Computed values

Within r²SCAN, LaAuZnGa2 in I-4m2, #119 is found to have a Zn 3d orbital occupancy per atom of 9.9, a Zn 3d-band center vs. EF (occupied states) of -7.40 eV, a Ga 4s orbital occupancy per atom of 1.2, a Ga 4s-band center vs. EF (occupied states) of -6.66 eV, a Ga 4p orbital occupancy per atom of 2.6 and a Ga 4p-band center vs. EF (occupied states) of -2.71 eV.
Within r²SCAN, Ti2Ga2O in R-3m, #166 is found to have a net spin moment of 0.00 μ_B/atom.
Within r²SCAN, Ba6O3NF2 in C2/m, #12 is found to have a formation energy of -2.52 eV atom⁻¹.
Within r²SCAN+rVV10, CoNb3Te8 in P-6m2, #187 is found to have a Co 3d orbital occupancy per atom of 8.0, a Co 3d-band center vs. EF (occupied states) of -1.57 eV, a Nb 4d orbital occupancy per atom of 4.3, a Nb 4d-band center vs. EF (occupied states) of -2.35 eV, a Te 5s orbital occupancy per atom of 1.8 and a Te 5s-band center vs. EF (occupied states) of -11.29 eV.